compound; symmetry; theory; remark; result
IrRh7; Fm-3m; r²SCAN; -; "total EPC strength λ 0.416; electron MFP at 300 K 6.843 nm"
V2Nb2CN3; Pmm2; MGGAC; -; average DOS within approximately ±0.2 eV of the Fermi level 0.497 states/eV per atom
samarium ruthenium germanide (Sm₂Ru₃Ge₅); Ibam; r²SCAN; -; "plasma frequency 1.44 eV; rms electron group velocity at EF 3.39 ×10⁵ m/s; bulk resistivity × electron mean free path 88.1 ×10⁻¹⁶ Ω m²; lowest Drude plasma frequency 0.86 eV; ħω_p (max) 1.89 eV; resistivity × MFP along the best axis 56.6 ×10⁻¹⁶ Ω m²"
yttrium bromide (Y₅Br₈); C2/m; r2SCAN+rVV10; -; "real part ε1 of the complex permittivity for 633 nm light 3.8; imaginary part of the dielectric function at 633 nm 8.0"
lanthanum zirconium sulfide (LaZr₄S₈); R3̄m; r²SCAN; -; "Bader partial charge averaged over La sites 1.89 e; Bader partial charge averaged over Zr sites 2.02 e; Bader partial charge averaged over S sites -1.25 e"
scandium nickel arsenide (Sc₃Ni₄As₄); Immm; r²SCAN; -; "single-crystal elastic constant C44 78.2 GPa; single-crystal elastic constant C55 67.8 GPa; single-crystal elastic constant C66 84.7 GPa"
MoSe₂(0001) (P6₃/mmc) covered by Y₂SiO₅(201̄) (C2/c); -; r2SCAN+rVV10 with HSE06 band edges; -; "Ev(Y₂SiO₅) - Ev(MoSe₂) -1.84 eV; Ec(Y₂SiO₅) - Ec(MoSe₂) 3.32 eV"
CoNiB metallic glass (atomic ratio Co:Ni:B = 68:11:21); -; r²SCAN; a learned potential made the glass; "density 8.356 g/cm³; average coordination number Z 12.0; average distance between bonded atoms 2.393 Å; formation energy 0.0361 eV per atom"